Simulation summary

Compound & Symmetry & System & Functional & Remark & Result & experiment \\
\hline
MnZn$_4$OS$_4$ & No. 8 & - & r2SCAN meta-GGA & - & magnetic transition temperature (MFA) 320 K; Weiss temperature -350 K; magnon band width 32 meV; spin-wave velocity v$_{sw}$ (maximum) 18 km/s & - \\
AlZnTi$_4$O$_2$ & No. 187 & - & r2SCAN meta-GGA & - & density of electronic states at ε$_F$ 0.36 per eV per atom & - \\
Mg$_6$Se$_5$S & No. 12 & F$_{S}$ & HSE06 hybrid DFT & - & donor level (0/+1) above E$_v$ 2.76 eV; donor level (0/+1) below E$_c$ 0.01 eV & - \\
CuAu-ordered CuInS2 & P-4m2 & -0.8% biaxial strain in the (001) plane & HSE06 hybrid DFT & - & calculated electronic band gap 1.27 eV & unstrained CuInS2 (chalcopyrite, I-42d): band gap 1.53 eV \\
AuCuZr$_2$ & No. 99 & - & r2SCAN meta-GGA & - & elastic constant C$_{11}$ 180 GPa; elastic constant C$_{12}$ 94.6 GPa; elastic constant C$_{13}$ 109 GPa; elastic constant C$_{33}$ 193 GPa; elastic constant C$_{44}$ 65.6 GPa; elastic constant C$_{66}$ 66.3 GPa & - \\
AlIn$_2$ScN$_4$ & No. 166 & +3.6% biaxial strain parallel to (0001) & DFT (PBEsol) & - & volume 11.8 Å^3/atom & - \\
MgAu4 & Imma & - & r2SCAN meta-GGA & - & ε$_2$ at 3 eV excluding the intraband (Drude) term 7.6; ε$_2$ at 5 eV excluding the intraband (Drude) term 4.7 & - \\
UErC₂ & R3̄m & - & r2SCAN meta-GGA & 4f moments left out & magnetic moment per atom 0.00 Bohr magnetons per atom & - \\